1. K2PuSi2O6 [R-3m]: r²SCAN shifted to the HSE06 gap ordinary-ray index of refraction at a wavelength of 589 nm 1.90, index of refraction along c at a wavelength of 589 nm 1.92
2. orthorhombic CaNi6Cu6 [Immm]: DFT (r2SCAN) ratio of absorption cross-section to particle volume for a small sphere suspended in water at wavelengths of 400 to 700 nm 18 μm²/μm³, ratio of absorption cross-section to particle volume for a small sphere suspended in water at wavelengths of 700 to 1350 nm 4.9 μm²/μm³
3. rhombohedral YbMo6Se8 [R-3]: DFT (r2SCAN) ytterbium site moment 0.27 μB
4. monoclinic Rb3Sr2PaS6 [C2/m]: r²SCAN+rVV10 principal EFG component Vzz at the Sr site 3.24 ×10²¹ V/m², Sr-site field-gradient asymmetry parameter 0.10, magnitude of the Sr quadrupole coupling constant 23.9 MHz, highest pure quadrupole resonance frequency of strontium 3.97 MHz, principal EFG component Vzz at the Pa site 5.79 ×10²¹ V/m², Pa-site field-gradient asymmetry parameter 0.04
5. scheelite-type calcium molybdate [I41/a]: SCAN bulk modulus K 85 GPa; vs measured: bulk modulus 81.5 GPa (scheelite, 298 K, isothermal, K' fixed at 4, high-pressure X-ray diffraction)
6. W5Cu [P4/mmm]: DFT (r2SCAN) E_form 0.22 eV atom⁻¹
7. triclinic NiPdTe2 [P-1]: DFT (r2SCAN) bare intraband plasma frequency ħω_p 3.65 eV, unscreened plasma energy (minimum over polarisation directions) 2.80 eV, energy of the lowest-lying plasmon 17.10 eV, plasmonic figure of merit −ε′/ε″ at 633 nm 0.50, opaque-surface solar absorptance α_sol 42 %, luminous transmittance of a 10 nm thick film 38 %
8. orthorhombic LaNiC2 (lanthanum nickel carbide) [Amm2], (011) facet, terminated by half a layer of La over Ni: DFT (r2SCAN) electron work function 1.91 eV
9. tetragonal HfNbRh6 [P4/mmm]: DFT (r2SCAN) ratio of absorption cross-section to particle volume for a small sphere suspended in water at wavelengths of 400 to 700 nm 8.3 μm²/μm³, ratio of absorption cross-section to particle volume for a small sphere suspended in water at wavelengths of 700 to 1350 nm 3.6 μm²/μm³
10. CrB-type PrNi(001) surface, terminated by PrNi over PrNi: DFT (r2SCAN) electron work function 3.08 eV
11. rhombohedral CsSc9In8Hf3Se24 [R-3m]: r²SCAN+rVV10 E_form -1.44 eV atom⁻¹
12. hexagonal SmMgGa [P-62m], electrons in the conduction band: hybrid DFT (HSE06) maximum PF/τ at 300 K 3.5 ×10¹⁰ W/(m K² s), maximum PF/τ at 600 K 11 ×10¹⁰ W/(m K² s), maximum PF/τ at 900 K 20 ×10¹⁰ W/(m K² s)
13. hexagonal Sc2BiSe(10-11) surface [P63/mmc]: r²SCAN+rVV10 electron work function 4.13 eV
14. hexagonal Mg2IrSn [P63/mmc]: DFT (r2SCAN) CIELAB lightness L* 75, a* coordinate in CIELAB color space 1, CIELAB b* 8, C* value in CIELAB color space 8
15. orthorhombic Ca2Ni3Al9 [Cmcm]: DFT (r2SCAN) average interband contribution to Im(ε) in the 800–2500 nm range 22
16. Sr2AuZn3 [Fmmm], neutral Au interstitial, 36-atom cell, from the pure elements: r²SCAN+SOC (remark: doubtful: it includes the strain energy of another functional's geometry) formation enthalpy 0.18 eV
17. monoclinic NaCo2(SeO4)2(OH)·H2O [Cm]: r²SCAN+U principal EFG component Vzz at the Na site -1.00 ×10²¹ V/m², Na-site field-gradient asymmetry parameter 0.68, magnitude of the Na quadrupole coupling constant 2.52 MHz, highest pure quadrupole resonance frequency of sodium 1.36 MHz, principal EFG component Vzz at the Co site 9.52 ×10²¹ V/m², Co-site field-gradient asymmetry parameter 0.87
18. cubic indium germanate, Ge vacancy, under the most favorable growth conditions for the defect: r²SCAN with HSE06 band edges defect formation energy at the valence band maximum (q = +3) 2.07 eV, defect formation energy at the valence band maximum (q = 0) 6.64 eV, defect formation energy at the valence band maximum (q = -1) 8.98 eV, defect formation energy at the valence band maximum (q = -2) 11.22 eV, defect formation energy at the valence band maximum (q = -4) 16.78 eV
19. Hf4NbSn3 [I4/mcm]: DFT (r2SCAN) principal EFG component Vzz at the Hf site -3.33 ×10²¹ V/m², Hf-site field-gradient asymmetry parameter 0.58, magnitude of the Hf quadrupole coupling constant 271 MHz, highest pure quadrupole resonance frequency of hafnium 56.1 MHz, principal EFG component Vzz at the Nb site -5.25 ×10²¹ V/m², Nb-site field-gradient asymmetry parameter 0.00
20. InAl2P2Sb [I-4m2]: DFT (PBEsol) (remark: doubtful) low-frequency dielectric constant 12.9
21. orthorhombic Mn3Zn5 [Cmmm]: DFT (r2SCAN) ratio of absorption cross-section to particle volume for a small sphere suspended in water at wavelengths of 400 to 700 nm 14 μm²/μm³, ratio of absorption cross-section to particle volume for a small sphere suspended in water at wavelengths of 700 to 1350 nm 4.5 μm²/μm³
22. Mo2S2SeTe [P3m1]: r²SCAN+rVV10 (remark: without LO-TO splitting) maximum zone-center phonon frequency (no LO-TO splitting) 383 cm⁻¹
23. monoclinic BaZn2(PO4)2 [P21/c], Zn self-interstitial, under the most favorable growth conditions for the defect: r²SCAN with HSE06 band edges (remark: further charges may be stable) E_form (EF at midgap) 1.40 eV
24. monoclinic Cd2MnSbO6 [C2/m]: r²SCAN+U principal EFG component Vzz at the Cd site -9.50 ×10²¹ V/m², Cd-site field-gradient asymmetry parameter 0.30, principal EFG component Vzz at the Mn site -1.28 ×10²¹ V/m², Mn-site field-gradient asymmetry parameter 0.07, magnitude of the Mn quadrupole coupling constant 10.2 MHz, highest pure quadrupole resonance frequency of manganese 3.07 MHz
25. monoclinic U2VSe6 [C2/m]: r²SCAN+rVV10 uranium site moment 1.74 μB, vanadium site moment 1.74 μB
26. tetragonal Ba3ZnON2 [P4/mmm], substitutional Al on the Zn site, under the most favorable growth conditions for the defect: r²SCAN with HSE06 band edges E_form (EF at midgap) 1.35 eV
27. MoPt6Cu [P4/mmm]: DFT (r2SCAN) ratio of absorption cross-section to particle volume for a small sphere suspended in water at wavelengths of 400 to 700 nm 7.7 μm²/μm³, ratio of absorption cross-section to particle volume for a small sphere suspended in water at wavelengths of 700 to 1350 nm 2.1 μm²/μm³
28. orthorhombic FePd6Cu2 [Fmmm]: DFT (r2SCAN) V/N 13.9 Å³ per atom
29. rhombohedral Sr3CaCoO6 [R-3c]: r²SCAN+U F_vib(50 K) 56 meV per atom, F_vib(100 K) 54 meV per atom, F_vib(200 K) 44 meV per atom, F_vib(298 K) 26 meV per atom, F_vib(600 K) -67 meV per atom, F_vib(1000 K) -249 meV per atom
30. tetragonal lead titanate, substitutional Cl on the O site, Wyckoff site 1b, x = 0.5, y = 0.5, z = 0.84: hybrid DFT (HSE06) (remark: further charges may be stable) PL band width W(300 K) for hole capture by the 0 state 0.66 eV
31. monoclinic SrLaFeSnO6 [Pc]: r²SCAN+U average on-site force constant of Sr 120 N/m, average on-site force constant of La 173 N/m, average on-site force constant of Fe 228 N/m, average on-site force constant of Sn 438 N/m, average on-site force constant of O 167 N/m
32. rhombohedral Sc2Pd3Pt [R-3m], constrained to the Sc2Co3Pt lattice: DFT (r2SCAN) DOS within ~0.2 eV of EF 0.608 states/eV per atom